Task: estimate the HSE06 result for CuTa4S8 in P-1.
Answer: computed bandgap 0.00 eV